First-principles data

We ran hybrid DFT (HSE06) on C4H14N2O10S2V (P-1, triclinic) and found that its calculated band gap is 4.27 eV. We ran r2SCAN+rVV10 on ThAc3Rb3Se8 (R-3m, rhombohedral) and found that its energy above hull is 43 meV/atom, its cohesive energy is 4.86 eV/atom, its density is 5.31 g/cm³ and its formation energy with spin-orbit coupling is -2.056 eV/atom. When BaKPS4 (Pnma, orthorhombic) is calculated with hybrid DFT (HSE06), the calculated least direct gap is 3.31 eV and the calculated band gap with spin-orbit coupling is 3.30 eV. We ran r2SCAN shifted to the HSE06 gap on GaNb3P6O24 (R3, rhombohedral) and found that its refractive index at 589 nm (across c) is 1.82 and its refractive index at 589 nm (along c) is 1.81.